{"formula": "Dy(SO4)F", "sg": "Pnma", "xc": "r²SCAN shifted to the HSE06 gap", "static index of refraction (electronic only)": 1.63, "ion-clamped dielectric constant": 2.65, "refractive index at 589 nm": 1.64, "optical anisotropy Δn in the long-wavelength limit": 0.030, "optical birefringence at 589 nm": 0.031, "V-number": 78}
{"formula": "intermetallic La₂CoAg", "sg": "Amm2", "xc": "r²SCAN", "average Bader volume per La atom [Å^3]": 25.7, "average Bader volume per Co atom [Å^3]": 25.6, "average Bader volume per Ag atom [Å^3]": 27.6}
{"formula": "intermetallic Mg₈Ir₂Bi", "sg": "Cm", "xc": "r²SCAN", "total DOS at the Fermi energy calculated with SOC [per eV per atom]": 0.33}
{"formula": "Mn₂SiS₄ olivine", "xc": "HSE", "computed min. direct gap [eV]": 2.52}
{"formula": "MgCdS2", "sg": "I-42d", "xc": "r²SCAN", "max. EO coefficient rij [pm/V]": 2.04, "max. electro-optic FOM (n³r) [pm/V]": 19.5, "largest electro-optic n³r normalised to the permittivity along the field [pm/V]": 2.60}
{"formula": "Ca₅Ge₃O₁₁", "sg": "P1̄", "case": "electron transport", "xc": "r²SCAN+SOC", "Seebeck coefficient at 900 K and a carrier concentration of 1e+18 cm⁻³ [μV K⁻¹]": -541, "Seebeck coefficient at 900 K and a carrier concentration of 1e+19 cm⁻³ [μV K⁻¹]": -344, "Seebeck coefficient at 900 K and a carrier concentration of 1e+20 cm⁻³ [μV K⁻¹]": -160}
{"formula": "Fm-3m Rh2P(100) on Fm-3m LaN(100)", "xc": "r²SCAN+rVV10 with HSE06 band edges", "remark": "this method failed a lab check: a barrier's change between two metals on one substrate", "barrier height ΦBn [eV]": -0.60, "barrier height ΦBp [eV]": 1.24}
{"formula": "SrCaZn4Bi4", "sg": "C2/m", "xc": "GGA-PBEsol", "E_f [eV/atom]": -0.28}